{"compound": "rhombohedral Ba2NF", "space_group": "R-3m, rhombohedral", "method": "the RPA on the bulk modulus (on r²SCAN's orbitals)", "bulk modulus by the RPA [GPa]": 50.7}
{"compound": "TaNi9Sb2", "space_group": "P4/mmm", "method": "the RPA on the bulk modulus (on r²SCAN's orbitals)", "bulk modulus by the RPA [GPa]": 186}